Calculated properties

Task: estimate the r²SCAN result for a (10-12)-oriented surface of hexagonal ScSe [P63/mmc].
Answer: surface energy per unit area 0.93 J m⁻²

Q: What does r2SCAN with HSE06 band edges give for Mg_i in orthorhombic Al2MgO4 [Cmcm] (in the growth that favours it most) (remark: further charges may be stable)?
A: The energy of formation for net charge +2 with the electron chemical potential at the VBM is -2.32 eV.

Task: estimate the GGA-PBEsol result for trigonal ZrSi2C3 [P3m1] (remark: doubtful).
Answer: directionally averaged hole effective mass (harmonic mean) 0.845 m₀

Q: What does r²SCAN give for monoclinic AlGaO3 [C2/m]?
A: The V/N is 9.8 Å3/atom.

Q: What does HSE06 give for S on O's site in bixbyite In2O3 [Ia-3]?
A: The magnetic moment (q = +2) is 0 μ_B and the magnetic moment (q = 0) is 0 μ_B.

Q: What does ωB97X give for monoclinic C2Cl4S2 [P21/c]?
A: The computed direct band gap is 9.462 eV.

Task: estimate the r2SCAN+rVV10 with HSE06 band edges result for Te on Sb's site in Ba2AgSb [Fm-3m] (in the growth that favours it most).
Answer: formation energy with the Fermi level at midgap 1.01 eV

Q: What does r2SCAN+rVV10 give for NaSbI4 [C2/m]?
A: The energy above the hull (EAH) is 24 meV per atom, the atomisation energy per atom is 2.33 eV per atom, the density is 4.67 g cm⁻³ and the SOC-corrected formation energy is -0.696 eV per atom.

Task: estimate the r2SCAN+rVV10 result for monoclinic Ba6Te2Se3S [C2/m].
Answer: b-axis hole effective mass 0.42 m₀, hole effective mass along the c axis 0.74 m₀ and mh* (⊥ bc plane) 2.8 m₀

Task: estimate the strained cells' levels (r2SCAN, without spin-orbit coupling) result for rhombohedral AlSiS [R-3m].
Answer: deformation potential constant for holes 4.1 eV

Q: What does r²SCAN give for rhombohedral Ca3B2O6 [R-3c] (gap: HSE06, wavelength: 589, thickness: 500)?
A: The computed Kane energy EP of the lowest direct interband transition is 0.00 eV.

Task: estimate the r2SCAN+U result for tetragonal CrAlGeO6 [P42nm].
Answer: per-atom electron population of the occupied Ge(4p) states 0.9, Ge 4p-band center vs. EF (occupied states) -5.35 eV, per-atom electron population of the occupied O(2p) states 4.9 and O 2p-band center vs. EF (occupied states) -3.38 eV